Simulation summary

With DFT (r2SCAN), we obtain for L10-ordered FeAu a magnitude of the Fe spin magnetic moment with spin-orbit coupling of 3.22 μ_B and a net μ_spin (SOC) of 3.13 μB per formula unit.
With r2SCAN+U, we obtain for FrCoO2 (Cmcm, No. 63) a magnitude of the Co spin magnetic moment with spin-orbit coupling of 1.72 μ_B.
Calculations on Np2Tc3Si4 (P21/c, No. 14) with DFT (r2SCAN) yield a magnitude of the Np spin magnetic moment with spin-orbit coupling of 3.18 μ_B, a magnitude of the Tc spin magnetic moment with spin-orbit coupling of 0.18 μ_B and a net μ_spin (SOC) of 6.46 μB per formula unit.
Calculations on Ba2BiIr3O12 (C2/m, No. 12) with DFT (r2SCAN) yield a magnitude of the Ir spin magnetic moment with spin-orbit coupling of 0.54 μ_B.